Computed values

crystal & space group & functional & result \\
\hline
RaO & P63mc & GAM & G$_{VRH}$ 10.07 GPa; modulus of elasticity (Hill average) 27.96 GPa; energy relative to the rock-salt phase -12.55 meV per atom; Hill-averaged Poisson ratio 0.388; longitudinal wave speed c$_{L}$ in a polycrystal 2.869 km s⁻¹ \\
hilgardite-type Ca$_{2}$B$_{5}$O$_{9}$Br & - & r2SCAN shifted to the HSE06 gap & E$_{onset}$ (direct absorption, α = 1/μm) 7.55 eV; computed offset of the absorption onset above the band gap 0.57 eV; E$_{onset}$ (direct absorption, α = 10/μm) 8.04 eV; direct-transition absorption coefficient α(589 nm) 0.00 per μm; ideal PCE at 0.5 μm absorber thickness (direct transitions only) 0.0 % \\